First-principles data

We ran r2SCAN+U on Sr2FeO3 in No. 71 and found that its average volume per atom is 15.0 Å³ per atom. We ran r2SCAN and r2SCAN+rVV10 on Mg3CdTe4 in No. 115 and found that its maximum Pockels coefficient r_max is 2.92 pm/V, its maximum electro-optic figure of merit n³r is 37.4 pm/V and its maximum n³r/ε with ε along the applied field is 4.75 pm/V.